Simulation summary

In3Al2ScY2N8 (space group Cmm2) by DFT-PBE -> unit cell volume 394.6 Å³, number of formula units Z 2
GeSi5 (space group I-4m2) by DFT-PBEsol -> unit cell volume 245.4 Å³, number of formula units Z 2